Simulation summary

platinum arsenide (Pt2As) (space group I4/mmm, tetragonal) | DFT-r2SCAN | conventional cell volume: 103.6 Å³ | number of atoms in the cell: 6